DFT results

Crystal; Symmetry; Theory; Result
wollastonite-type CaGeO₃; -; r2SCAN; "electronic permittivity 2.96; lowest optical vibration 65 cm⁻¹; highest vibration at Γ, with the longitudinal shift 943 cm⁻¹; polar coupling factor 1/ε∞ − 1/ε0 0.207"
F8 Ni1 Sb2; C2/c; r2SCAN+U and HSE06; "electronic permittivity 2.29; ionic permittivity 3.83; refractive index 1.51; birefringence 0.022; reflectance below the gap 0.042; electronic polarisability 13.6 Å³ per formula unit"